Computed values

orthorhombic As₃Ba₃NbO in Pnma
functional: r²SCAN+rVV10 shifted to the HSE06 gap
n∞: 2.76
high-frequency dielectric constant ε∞: 7.63
optical constant n at 589 nm: 3.59
optical anisotropy Δn in the long-wavelength limit: 0.413
double refraction for 589 nm light: 0.952
E_onset (direct absorption, α = 1/μm): 1.78 eV

orthorhombic P₁₁Rb₃ in Pbcn
functional: r²SCAN+rVV10 shifted to the HSE06 gap
n∞: 2.36
high-frequency dielectric constant ε∞: 5.55
optical constant n at 589 nm: 2.53
optical anisotropy Δn in the long-wavelength limit: 0.150
double refraction for 589 nm light: 0.188
E_onset (direct absorption, α = 1/μm): 2.76 eV

monoclinic CaP₂Si in C2/c
functional: r²SCAN shifted to the HSE06 gap
n∞: 2.91
high-frequency dielectric constant ε∞: 8.49
optical constant n at 589 nm: 3.27
optical anisotropy Δn in the long-wavelength limit: 0.039
double refraction for 589 nm light: 0.060
E_onset (direct absorption, α = 1/μm): 2.29 eV

cubic Cd₃MnSe₄ in P4̄3m
functional: r²SCAN+rVV10 shifted to the HSE06 gap
n∞: 2.44
high-frequency dielectric constant ε∞: 5.95
optical constant n at 589 nm: 2.72
E_onset (direct absorption, α = 1/μm): 1.89 eV
calculated E_onset − Eg: 0.04 eV
E_onset (direct absorption, α = 10/μm): 3.22 eV

Cs2LiEuCl6 in Fm-3m
functional: r²SCAN+rVV10 shifted to the HSE06 gap
n∞: 1.74
high-frequency dielectric constant ε∞: 3.02
optical constant n at 589 nm: 1.83
E_onset (direct absorption, α = 1/μm): 2.43 eV
calculated E_onset − Eg: 0.10 eV
E_onset (direct absorption, α = 10/μm): 2.61 eV

rhombohedral C₄HgO₁₂Zn₃ in R32
functional: r²SCAN shifted to the HSE06 gap
n∞: 1.80
high-frequency dielectric constant ε∞: 3.24
optical constant n at 589 nm: 1.83
optical anisotropy Δn in the long-wavelength limit: 0.211
double refraction for 589 nm light: 0.226
V-number: 41

tetragonal HfMnO₆Ta in P4₂nm
functional: r²SCAN+U shifted to the HSE06 gap
n∞: 2.15
high-frequency dielectric constant ε∞: 4.61
optical constant n at 589 nm: 2.22
optical anisotropy Δn in the long-wavelength limit: 0.189
double refraction for 589 nm light: 0.206
V-number: 18

monoclinic Mg₂Nb₂NiO₈ in C2/c
functional: r²SCAN+U shifted to the HSE06 gap
n∞: 2.08
high-frequency dielectric constant ε∞: 4.31
optical constant n at 589 nm: 2.13
optical anisotropy Δn in the long-wavelength limit: 0.059
double refraction for 589 nm light: 0.063
V-number: 29

orthorhombic CsDy₂LiS₄ in Cmcm
functional: r²SCAN+rVV10 shifted to the HSE06 gap
n∞: 2.25
high-frequency dielectric constant ε∞: 5.07
optical constant n at 589 nm: 2.36
optical anisotropy Δn in the long-wavelength limit: 0.046
double refraction for 589 nm light: 0.062
V-number: 15

MnCrTi3(PO4)6 in P1
functional: r²SCAN+U shifted to the HSE06 gap
n∞: 1.93
high-frequency dielectric constant ε∞: 3.71
optical constant n at 589 nm: 2.02
optical anisotropy Δn in the long-wavelength limit: 0.125
double refraction for 589 nm light: 0.186
E_onset (direct absorption, α = 1/μm): 1.66 eV

orthorhombic C₈H₅F₆NO₄S₂ in Fdd2
functional: r²SCAN+rVV10 shifted to the HSE06 gap
n∞: 1.64
high-frequency dielectric constant ε∞: 2.67
optical constant n at 589 nm: 1.66
optical anisotropy Δn in the long-wavelength limit: 0.165
double refraction for 589 nm light: 0.183
V-number: 34

tetragonal AsMnNa in P4/nmm
functional: r²SCAN shifted to the HSE06 gap
n∞: 2.88
high-frequency dielectric constant ε∞: 8.31
optical constant n at 589 nm: 3.58
optical anisotropy Δn in the long-wavelength limit: 0.255
double refraction for 589 nm light: 0.347
E_onset (direct absorption, α = 1/μm): 1.85 eV